PBEsol predicts that Ba3La3InO9 in R3 has a volume of 18 Å³ per atom. r2SCAN+rVV10 gives AcPuSe2 in R-3m a nearest neighbours (Pu–Se) of 2.98 Å and a nearest neighbours (Ac–Se) of 3.13 Å. HSE06 predicts that Rb(UO2)2(C2O4)2(OH)·2H2O in P2_1/m has a computed band gap of 4.4 eV. r2SCAN gives Ga2Au2Se3S in C2 a field gradient Vzz (Ga) of -4.72 ×10²¹ V/m², a field gradient's asymmetry (Ga) of 0.90, a quadrupole coupling size (Ga) of 19.5 MHz, a highest NQR line (Ga) of 11.0 MHz, a field gradient Vzz (S) of -7.59 ×10²¹ V/m² and a field gradient's asymmetry (S) of 0.14. GW (G0W0 from r2SCAN) gives SrH4P2O6 in P-1 a computed band gap of 10.3 eV. r2SCAN predicts that Fe3MnHf4 in P4/mmm has a states at Fermi level with spin-orbit coupling of 0.57 per eV per atom and a cohesive energy with spin-orbit coupling of 5.25 eV/atom. HSE06 predicts that the (001) face of danburite (CaSi2B2O8) (top layer Si2O2, then O, from the bulk band edges) has a surface electron affinity of 1.1 eV. r2SCAN gives Pd6VTe in P4/mmm (remark: metallic, and in good metals electrons carry most of the heat) a bulk over shear modulus of 3.49, a longitudinal sound speed of 4.49 km/s, a transverse sound speed of 2.04 km/s, a mean sound speed of 2.30 km/s, a Debye temperature of 274 K and a minimum lattice thermal conductivity of 0.76 W/(m K). r2SCAN predicts that Ag3PtMg4 in P4/mmm has a colour CIELAB (L*) of 89, a colour CIELAB (a*) of 3, a colour CIELAB (b*) of 1 and a colour CIELAB (C*) of 3. HISS+SOC predicts that Al4In4SbAs7 in R3m has an electron effective mass of 0.09 electron masses. PET-OMAD-S (machine-learned potential) gives D0a Ni3Nb (uniaxial [010] strain of +2%) an energy relative to the unstrained cell of 3.739 meV/atom and a uniaxial stress, positive in tension of 4.959 GPa. r2SCAN+rVV10 gives glassy As17Te83 a density of 5.570 g/cm³, a Young's modulus of 18.458 GPa, a mean coordination of 2.376, a mean bond length of 2.767 Å and a formation energy of 0.124 eV/atom. HSE06+SOC gives BaSr3Bi2O in I4mm a undoped Seebeck coefficient (a, 600 K) of 59 μV/K, a undoped Seebeck coefficient (a, 900 K) of 30 μV/K, a undoped Seebeck coefficient (c, 600 K) of -609 μV/K and a undoped Seebeck coefficient (c, 900 K) of -369 μV/K. r2SCAN+rVV10 predicts that AlYSe3 in Pm has a gap slope with pressure of -67.9 meV/GPa, a computed gap slope with log volume of 2.11 eV, a computed least direct gap slope with log volume of 3.04 eV and a hydrostatic bulk modulus of 31.0 GPa. r2SCAN predicts that BaPd(PO4)2 in R-3 has a hole mass (in the ab plane) of 8.2 m_e and a hole mass (along c) of 16 m_e. DD-RSH-CAM predicts that the point defect Co_Mg in MgGeTeO6 in P-31c has a transition level above valence band (+2/+1) of 0.40 eV, a transition level below conduction band (+2/+1) of 6.18 eV, a transition level above valence band (+1/0) of 2.00 eV and a transition level below conduction band (+1/0) of 4.59 eV.